DFT results

With r²SCAN, we obtain for MnIr5 [P2/m, no. 10] a bulk modulus B of 313 GPa.
With GGA-PBEsol, we obtain for the (100) TaMnPt2 surface [I4/mmm, no. 139] (7.7 Å film) a surface energy σ of 2.7 J/m^2.
With r2SCAN+rVV10, we obtain for BaAgSn2S4 [Cmcm, no. 63] a first-neighbor distance r(Ag–S) of 2.46 Å, a first-neighbor distance r(Sn–S) of 2.66 Å and a first-neighbor distance r(Ba–S) of 3.10 Å.
With r2SCAN+U, we obtain for Fe2TeO6 [P42/mnm] a hull distance of 0.0 meV/atom, a ρ of 5.72 g/cm^3 and an E_form (SOC) of -1.499 eV/atom.
With r²SCAN, we obtain for BaPt2S3 [P41212] (remark: signs depend on the cell's orientation) a linear electrooptic coefficient r41 (ionic term) of -0.46 pm/V.
With r²SCAN, we obtain for MnRu [Pm-3m, no. 221] a ħω_p of 6.29 eV, an RMS Fermi velocity of 6.48 ×10⁵ m/s, a ρ0 × λ of 8.38 ×10⁻¹⁶ Ω m² and a transport spin polarisation of 57 %.
With r2SCAN with HSE06 band edges, we obtain for the V_O defect in Ga3AlO6 [R-3, no. 148] (site 18f at 0.01 0.7 0.12, in the growth that favours it most) (remark: further charges may be stable) a defect formation energy ΔHD,q (q = +2, EF = EV) of -4.29 eV, a defect formation energy ΔHD,q (q = +1, EF = EV) of -0.91 eV and a defect formation energy ΔHD,q (q = 0, EF = EV) of 2.34 eV.
Calculations on NaTlCl3 [R3, no. 146] with r2SCAN+rVV10 yield a hull distance of 27 meV/atom, an E_coh per atom of 2.95 eV/atom, a ρ of 4.06 g/cm^3 and an E_form (SOC) of -1.438 eV/atom.
Calculations on BaIn2Te4 [I422, no. 97] with r2SCAN+rVV10 shifted to the HSE06 gap yield a static refractive index n(0) of 2.77, an electronic dielectric constant of 7.66, a n(589 nm) of 3.20, a zero-frequency electronic birefringence Δn(0) of 0.284, a birefringence (λ = 589 nm) of 0.414 and a photon energy hν at the 1 per micron onset of direct absorption of 2.37 eV.
With r²SCAN, we obtain for Zr4Fe7Ge6 [Im-3m, no. 229] a first-neighbor distance r(Fe–Ge) of 2.49 Å and a first-neighbor distance r(Zr–Fe) of 2.83 Å.
With r2SCAN+D3(BJ), we obtain for a sheet of BiIn2SbTe6 [Pm] (2 layers) an energy of cleavage of 0.3 J/m^2.
With r2SCAN+rVV10, we obtain for Ag3PS4(010) with a BaSe3(100) overlayer a W_sep of 0.478 J/m^2, a minimum atom–atom distance between film and substrate of 2.65 Å and an interface dipole potential step ΔV of -0.290 eV.
With r²SCAN, we obtain for NaCmNb4O12 [I4/mmm] an electron effective mass in the ab plane of 0.32 m_e.
With r²SCAN, we obtain for the neutral V_Zn defect in Hg2CdZnS4 [I-42m, no. 121] (Zn-rich) a net magnetic moment change Δμ of 0.0 μB.
Calculations on Pb2SSe [R-3m, no. 166] with GGA-PBEsol yield a V/N of 27 Å³ per atom.
Calculations on SrCo4As12 [Im-3] with r²SCAN yield an EFG tensor eigenvalue Vzz for Sr of 0.00 ×10²¹ V/m², an EFG tensor eigenvalue Vzz for Co of -1.27 ×10²¹ V/m², a quadrupole asymmetry parameter for cobalt of 0.00, an unsigned quadrupole coupling constant (QCC) of Co of 12.9 MHz, a highest zero-field quadrupole resonance frequency of the Co nuclei of 2.76 MHz and an EFG tensor eigenvalue Vzz for As of -12.3 ×10²¹ V/m².
With HSE06 + spin-orbit coupling, we obtain for electrons in AuNb(PO4)2 [C2/m] a Seebeck coefficient at 600 K and a carrier concentration of 1e+18 cm⁻³ of -677 μV K⁻¹, a Seebeck coefficient at 600 K and a carrier concentration of 1e+19 cm⁻³ of -479 μV K⁻¹, a Seebeck coefficient at 600 K and a carrier concentration of 1e+20 cm⁻³ of -287 μV K⁻¹ and a Seebeck coefficient at 600 K and a carrier concentration of 1e+21 cm⁻³ of -145 μV K⁻¹.
Calculations on W2TaNbC4 [Pmmm] (on the lattice of Ti2TaNbC4) with BEEF-vdW yield a near-Fermi-level density of states (DOS, window half-width ≈ 0.2 eV) of 0.421 states/eV per atom.
Calculations on Sr2Ti2O5 [Pmmm, no. 47] with MACE-MPA-0 (machine-learned potential) yield a V/N of 14 Å³ per atom.
Calculations on Ag2O3 [Fdd2] with r²SCAN yield a Fröhlich binding energy for holes of 19 meV and a binding energy Eb of the Frohlich electron polaron of 10 meV.
With HISS, we obtain for the (100) surface of Ba2ZnBi2 [Cmc21] (9.7 Å film) a conduction band minimum below the vacuum level of 2.9 eV.
Calculations on Rb4SeTe [P4/mmm, no. 123] with evGW@r2SCAN yield a calculated band gap of 4.0 eV.
Calculations on p-type transport in HoScO3 [Pnma, no. 62] with HSE yield a maximum PF/τ at 300 K with a Seebeck coefficient of at least 100 μV/K in magnitude of 8.1 ×10¹⁰ W/(m K² s).
Calculations on MgMnHfSe4 [Imma, no. 74] with r²SCAN yield a largest phonon frequency in the Brillouin zone of 313 cm^-1, a highest Γ-point LO phonon wavenumber of 312 cm^-1, a mean phonon frequency of 146 cm^-1, a Debye temperature ΘD based on the mean phonon frequency ⟨ω⟩ of 280 K, a largest frequency gap in the phonon band structure of 0 cm^-1 and a zero-point vibrational energy (ZPVE) of 27.1 meV/atom.
With r²SCAN, we obtain for LaY3O6 [C2, no. 5] a √⟨u²⟩ per Cartesian component for La at 298 K of 0.067 Å, a √⟨u²⟩ per Cartesian component for Y at 298 K of 0.066 Å and a √⟨u²⟩ per Cartesian component for O at 298 K of 0.079 Å.
With r²SCAN, we obtain for Nb6MoIr [Amm2] a ρλ figure of merit along the worst transport axis of 11.8 ×10⁻¹⁶ Ω m².
Calculations on Rb2Na2GeS4 [C2/c, no. 15] with r2SCAN+rVV10 yield a DOS-weighted average of E − E_VBM over occupied S 3p states of -1.29 eV.
Calculations on MnRhSe2 [Pmm2] (at 300 K) with r2SCAN+rVV10 yield an upper cut-off frequency enclosing 50% of the integrated spectral thermal conductivity κ(ω) for 100 nm grains of 39 cm^-1 and an upper cut-off frequency enclosing 90% of the integrated spectral thermal conductivity κ(ω) for 100 nm grains of 85 cm^-1.
Calculations on Zr2Ti2SiGe [Imma, no. 74] with LDA (remark: doubtful: it includes the strain energy of another functional's geometry) yield an E_mix (ref. ZrTiSi and ZrTiGe, both P4/nmm) of 0.266 meV/atom.
Calculations on CaSc2VO6 [P1, no. 1] with HSE yield a maximum absolute site-projected moment within V spheres of 0.78 μB.
With r²SCAN, we obtain for TiFe3Ni12 [P4/mmm, no. 123] a first-neighbor distance r(Fe–Ni) of 2.48 Å, a distance between nearest nickel atoms of 2.48 Å and a first-neighbor distance r(Ti–Ni) of 2.49 Å.
With HSE, we obtain for the Mg_Ge defect in GeO [Pca2_1, no. 29] (remark: further charges may be stable) a (0/2-) transition level above the valence band of 2.00 eV and a (0/2-) transition level below the conduction band of 0.71 eV.